## ordered W0.5Mo0.5 in P21/m, no. 11
r²SCAN results
states at the Fermi level: 0.46 per eV per atom